{"compound": "distrontium germanide", "space_group": "Fm-3m", "method": "DFT (PBE)", "cell volume V (Z = 4) [Å³]": 453.6}
{"compound": "IrC6N6H3", "space_group": "P-31m", "method": "DFT (PBEsol)", "unit cell volume [Å³]": 222.7, "number of formula units Z": 1}
{"compound": "In3NAs2", "space_group": "P3m1", "method": "r2SCAN meta-GGA", "unit cell volume [Å³]": 286.7, "number of formula units Z": 2}
{"compound": "NbMn2S6", "space_group": "R-3", "method": "r2SCAN+rVV10", "unit-cell volume (hexagonal axes) [Å³]": 501.4, "number of atoms in the cell": 27, "volume per atom [Å³]": 18.57}
{"compound": "Zn15MgO16", "space_group": "Cm", "method": "r2SCANh", "unit cell volume [Å³]": 751.4, "number of atoms in the cell": 64}
{"compound": "CuC4N2H4Cl2", "space_group": "C2/m", "method": "HSE06+D3(BJ)", "volume of the conventional unit cell (Z = 2) [Å³]": 295.1}
{"compound": "AlIn2ScO6", "space_group": "R3", "method": "DFT (PBEsol)", "cell volume (hexagonal axes, 30 atoms) [Å³]": 339.1}
{"compound": "Sc2VRe3", "space_group": "R-3m", "method": "r2SCAN meta-GGA", "unit cell volume (hexagonal axes, Z = 3) [Å³]": 304.0}
{"compound": "fcc nickel", "method": "DFT (PBEsol)", "cell volume V (4 atoms) [Å³]": 41.48}
{"compound": "AlBCO", "space_group": "P3m1", "method": "rev-vdW-DF2", "volume of the conventional unit cell [Å³]": 39.34, "number of formula units Z": 1}
{"compound": "bismuth zinc oxyborate", "space_group": "Pba2", "method": "DFT-LDA", "volume of the unit cell [Å³]": 559.2, "number of formula units Z": 4}
{"compound": "Cr2NiS4", "space_group": "C2/m", "method": "r2SCAN meta-GGA", "unit cell volume [Å³]": 225.7, "number of formula units Z": 2}
{"compound": "Pt7Rh2", "space_group": "C2/m", "method": "r2SCAN+rVV10", "unit cell volume [Å³]": 267.3, "number of atoms in the cell": 18, "volume per atom [Å³]": 14.85}
{"compound": "Hg3NI3", "space_group": "Pm", "method": "r2SCAN meta-GGA", "volume of the unit cell [Å³]": 221.7, "number of atoms in the cell": 7, "volume per atom [Å³]": 31.67}
{"compound": "bismuth sulphide", "space_group": "R-3c", "method": "r2SCAN meta-GGA", "unit cell volume (hexagonal axes, Z = 6) [Å³]": 834.9, "volume per atom [Å³]": 27.83}
{"compound": "Na3CaCoFe3O8", "space_group": "P-4", "method": "r2SCAN meta-GGA", "cell volume (Z = 1) [Å³]": 214.2}
{"compound": "InBi2O5", "space_group": "Pnma", "method": "r2SCAN meta-GGA", "volume of the unit cell [Å³]": 475.2, "number of atoms in the cell": 32, "volume per atom [Å³]": 14.85}
{"compound": "MgYCsTeSe2", "space_group": "Cmcm", "method": "r2SCAN+rVV10", "volume of the unit cell (24 atoms) [Å³]": 821.3}
{"compound": "UNaK2F6", "space_group": "Fm-3m", "method": "SevenNet-0 (machine-learned potential)", "unit cell volume [Å³]": 769.8, "number of atoms in the cell": 40, "volume per atom [Å³]": 19.24}
{"compound": "BeWSi10C12", "space_group": "P-42m", "method": "r2SCAN meta-GGA", "cell volume [Å³]": 251.5, "number of formula units Z": 1}
{"compound": "Ca3MgRu2Si2", "space_group": "P4/nmm", "method": "r2SCAN+rVV10", "cell volume (Z = 2) [Å³]": 374.9}
{"compound": "ZnIrRhY2", "space_group": "Imm2", "method": "r2SCAN meta-GGA", "unit cell volume (10 atoms) [Å³]": 198.4}
{"compound": "CdHg3S2Te2", "space_group": "Cm", "method": "DFT (PBEsol)", "cell volume [Å³]": 476.8, "number of atoms in the cell": 16}
{"compound": "MnAl", "space_group": "Cmcm", "method": "r2SCAN meta-GGA", "unit cell volume [Å³]": 114.7, "number of atoms in the cell": 8}
{"compound": "Zn4Rh5Ti", "space_group": "P4/mmm", "method": "r2SCAN meta-GGA", "cell volume (10 atoms) [Å³]": 135.7}
{"compound": "AlRu2Mo", "space_group": "P4/mmm", "method": "DFT (PBEsol)", "conventional cell volume [Å³]": 55.51, "number of atoms in the cell": 4}
{"compound": "CdLiLaAs2", "space_group": "P3m1", "method": "PET-OMAD-S (machine-learned potential)", "unit-cell volume [Å³]": 116.2, "number of atoms in the cell": 5}
{"compound": "SnRh5", "space_group": "R32", "method": "MACE-MPA-0 (machine-learned potential)", "unit cell volume (hexagonal axes, 18 atoms) [Å³]": 266.9, "volume per atom [Å³]": 14.83}
{"compound": "GeSb2S2Te2", "space_group": "R3m", "method": "rVV10", "unit cell volume (hexagonal axes, Z = 3) [Å³]": 595.9}
{"compound": "AlInBP3", "space_group": "Cm", "method": "r2SCAN+rVV10", "unit-cell volume [Å³]": 222.4, "number of atoms in the cell": 12}
{"compound": "Zn3Cu8GeS12", "space_group": "Cm", "method": "r2SCAN meta-GGA", "unit cell volume [Å³]": 868.3, "number of atoms in the cell": 48}
{"compound": "NiTa3", "space_group": "Pm-3n", "method": "HISS", "cell volume (Z = 2) [Å³]": 129.3, "volume per atom [Å³]": 16.16}